Calculated properties

With r2SCAN, we obtain for tetragonal V5CuCo4 [P4/mmm, #123] a conventional cell volume of 116.1 Å³ and a number of atoms in the cell of 10.

With GFN1-xTB (tight binding), we obtain for Al4As3P [P-43m] a conventional cell volume (8 atoms) of 172.4 Å³.

Calculations on rhombohedral Hg6S5Se [R3m, #160] with PBEsol yield a conventional cell volume (hexagonal axes, Z = 3) of 933.0 Å³ and a volume per atom of 25.92 Å³.

Calculations on rhombohedral RuIr [R-3m, #166] with PW91 yield a conventional cell volume (hexagonal axes) of 84.92 Å³, a number of atoms in the cell of 6 and a volume per atom of 14.15 Å³.

With MACE-MPA-0 (machine-learned potential), we obtain for Ni [I4/mmm] a conventional cell volume of 21.83 Å³ and a number of atoms in the cell of 2.

Calculations on rhombohedral YInSe3 [R3m, #160] with r²SCAN+rVV10 yield a conventional cell volume (hexagonal axes, Z = 3) of 432.0 Å³.

With PBEsol, we obtain for TaHg3 [P-6m2] a conventional cell volume of 79.45 Å³, a number of formula units Z of 1 and a volume per atom of 19.86 Å³.

Calculations on K2SrBe2F8 [R-3m] with SevenNet-0+D3(BJ) (machine-learned potential) yield a conventional cell volume (hexagonal axes, Z = 3) of 522.1 Å³.

With PBEsol, we obtain for sulvanite Cu3NbS4 [P-43m] a conventional cell volume of 159.4 Å³ and a number of atoms in the cell of 8.

With r²SCAN+rVV10, we obtain for orthorhombic Y2CuInSe4 [Cmcm, #63] a conventional cell volume of 800.3 Å³ and a number of atoms in the cell of 32.

Calculations on tetragonal K3NaIn2Al2 [P-4m2, #115] with PET-MAD-S 1.6 (machine-learned potential) yield a conventional cell volume of 223.2 Å³ and a number of formula units Z of 1.

Calculations on SbOBr [P4/nmm] with LDA yield a conventional cell volume of 113.1 Å³ and a number of atoms in the cell of 6.

With r²SCAN+rVV10, we obtain for trigonal Ba3P2Se8 [P-3m1, #164] a conventional cell volume of 376.5 Å³ and a number of formula units Z of 1.

Calculations on tetragonal BaSr2F6 [I4/mmm, #139] with PBE0 yield a conventional cell volume of 314.6 Å³ and a number of formula units Z of 2.

With r²SCAN+rVV10, we obtain for rhombohedral SiF [R-3m, #166] a conventional cell volume (hexagonal axes) of 222.2 Å³ and a number of atoms in the cell of 12.

Calculations on LaLiO2 [P63/mmc] with HISS yield a conventional cell volume (Z = 2) of 141.4 Å³.

Calculations on monoclinic Cs2Li3Br5 [C2/m, #12] with PET-OMat-S+D3(BJ) (machine-learned potential) yield a conventional cell volume of 606.3 Å³ and a number of formula units Z of 2.

With PBE, we obtain for α-ZrSi a conventional cell volume of 142.0 Å³ and a number of formula units Z of 4.

Calculations on cubic TlBiSe2 [Fd-3m, #227] with r²SCAN+rVV10 yield a conventional cell volume of 1869 Å³, a number of atoms in the cell of 64 and a volume per atom of 29.20 Å³.

Calculations on Hf2N2Se [P-3m1] with PET-OMat-S (machine-learned potential) yield a conventional cell volume of 75.58 Å³ and a number of atoms in the cell of 5.

Calculations on tetragonal Ga2AlAs2P [I-4m2, #119] with PBE+D3 yield a conventional cell volume of 268.9 Å³ and a number of atoms in the cell of 12.

With r2SCAN, we obtain for rhombohedral HgAl4Sb4S [R3m, #160] a conventional cell volume (hexagonal axes) of 863.9 Å³, a number of atoms in the cell of 30 and a volume per atom of 28.80 Å³.

With PBEsol, we obtain for monoclinic La4Cd4SiGe3 [C2, #5] a conventional cell volume (24 atoms) of 595.2 Å³ and a volume per atom of 24.80 Å³.

Calculations on orthorhombic In3B2As5 [Imm2, #44] with r²SCAN+rVV10 yield a conventional cell volume (Z = 2) of 428.4 Å³ and a volume per atom of 21.42 Å³.